DFT results

- ZnPd3O6 [Cmmm]: HSE06 computed minimum vertical gap between the valence and conduction bands 1.12 eV, computed electronic band gap E_g with SOC included 1.08 eV